Computed values

r2SCAN gives CaTa2O(P4O13)(P2O7) (C2/m) an E above hull of 0.0 meV per atom, an atomisation energy per atom of 5.90 eV/atom, a ρ of 3.51 g/cm3 and a ΔEf with SOC of -2.637 eV/atom. r2SCAN predicts that LiSmP4O12 (C2/c) has a specific heat at constant volume at 298 K of 0.593 J g⁻¹ K⁻¹. r2SCAN+U gives Cs2V5O13 (I4mm) a ρ of 3.38 g/cm3 and an energy relative to competing phases of -2 meV per atom. In experiments on it, the density is 3.39 g/cm³ (tetragonal). r2SCAN predicts that the (11-20) surface of LiNi2Ge2 (P-3m1) (remark: on (11−20), O next to Ge and Li, H to Ni) has a r2SCAN energy of H2O fragments coadsorbed on neighboring sites of -0.77 eV. r2SCAN predicts that SrLaSn2 (P4/mmm) has a Vzz(Sr) of -3.45 ×10²¹ V/m², a ηQ(Sr) of 0.00, a Sr quadrupolar coupling magnitude of 25.5 MHz, a highest-frequency Sr NQR line of 4.25 MHz, a Vzz(La) of -5.55 ×10²¹ V/m² and a ηQ(La) of 0.00. r2SCAN gives TmNi4P2 (P42/mnm) a volume of 12.5 Å³ per atom. r2SCAN gives Ta2CP (P63/mmc) (remark: metallic, and in good metals electrons carry most of the heat) a K/μ of 1.61, a longitudinal acoustic velocity of 6.07 km/s, a shear sound velocity of 3.54 km/s, a Debye-averaged speed of sound of 3.92 km/s, a Debye temperature (ΘD) of 491 K and an amorphous limit of the lattice thermal conductivity of 1.3 W/m-K. r2SCAN+rVV10 predicts that C9H13N5O5 (P21) has an enthalpy of formation of -0.36 eV/atom.